TlMoO₂(PO₄) [Fddd] / r²SCAN / electron m* (∥ a): 2.6 mₑ / conduction-band effective mass along c: 3.8 mₑ / electron m* (∥ b): 8.9 mₑ
Rb₂CdSnSe₄ [I4̄2m] / r2SCAN+rVV10 / me* (∥ ab): 0.42 mₑ / conduction-band effective mass along c: 0.23 mₑ
BaSrHgAs₂ [Cmc2₁] / r2SCAN+rVV10 / conduction-band effective mass along c: 0.14 mₑ / electron m* (∥ b): 0.15 mₑ / electron m* (∥ a): 0.17 mₑ
Zr₂ON₂ [Cm] / r²SCAN / CB effective mass me* at 14° from the a* direction: 0.80 mₑ / electron effective mass along a direction 14° from [001]: 1.9 mₑ / electron m* (∥ b): 4.2 mₑ
C₁₆H₈O₈Th [C2/c] / r2SCAN+rVV10 / CB effective mass me* at 9° from the a* direction: 0.93 mₑ / electron m* (∥ b): 1.7 mₑ / electron effective mass along a direction 9° from [001]: 2.8 mₑ
Li₂S₂ [P4₂/mnm] / r²SCAN / me* (∥ ab): 0.55 mₑ / conduction-band effective mass along c: 0.73 mₑ
CsN3O4 [Pca21] / r²SCAN / electron m* (∥ b): 24 mₑ / conduction-band effective mass along c: 27 mₑ
Ba₂PtO₃ [Immm] / r²SCAN / electron m* (∥ b): 0.14 mₑ / conduction-band effective mass along c: 3.9 mₑ / electron m* (∥ a): 9.7 mₑ
RaTiTeO6 [P-31c] / r²SCAN / me* (∥ ab): 0.74 mₑ
hexagonal BiPO4 [P3121] / r²SCAN / me* (∥ ab): 2.1 mₑ / conduction-band effective mass along c: 0.65 mₑ
C₂₀H₁₄O₂ [P1̄] / r2SCAN+rVV10 / electron effective mass along a direction 8° from [111]: 1.2 mₑ / electron effective mass along a direction 20° from [101̄]: 2.7 mₑ / effective electron mass at 23° to the b* axis: 5.3 mₑ
AgTaWO₆ [P3̄1c] / r²SCAN / me* (∥ ab): 2.0 mₑ / conduction-band effective mass along c: 3.0 mₑ
RbAcSiO₄ [P2₁/m] / r²SCAN / me* along [101]: 0.44 mₑ / electron m* (∥ b): 0.45 mₑ / electron effective mass along a direction 15° from [101̄]: 0.47 mₑ
MgIn2N2 [R-3m] / r²SCAN / me* (∥ ab): 0.14 mₑ / conduction-band effective mass along c: 0.061 mₑ
RaLa2CoS5 [I4/mcm] / r²SCAN / me* (∥ ab): 4.5 mₑ / conduction-band effective mass along c: 2.7 mₑ
InSbSe [Cm] / r2SCAN+rVV10 / CB effective mass me* at 20° from the a* direction: 0.23 mₑ / electron m* (∥ b): 0.27 mₑ / electron effective mass along a direction 20° from [001]: 0.35 mₑ
Li4Mn3Fe3Sb2O16 [P1] / r2SCAN+U / CB effective mass me* at 11° from the a* direction: 2.6 mₑ / electron effective mass me* (10° off the b-axis): 5.8 mₑ / electron effective mass me* at 3° from the (001) normal: 39 mₑ
C₅H₇N₃O₂ [P1̄] / r2SCAN+rVV10 / electron effective mass along a direction 10° from [11̄1]: 1.6 mₑ / electron effective mass along a direction 26° from [101̄]: 5.6 mₑ / electron effective mass me* (10° off the b-axis): 7.2 mₑ
CsGa₃ [I4̄m2] / r²SCAN / me* (∥ ab): 0.18 mₑ / conduction-band effective mass along c: 0.37 mₑ
AgTeS [P1] / r2SCAN+rVV10 / electron effective mass me* (12° off the b-axis): 0.13 mₑ / electron effective mass along a direction 12° from [11̄1]: 0.46 mₑ / CB effective mass me* at 16° from the a* direction: 0.73 mₑ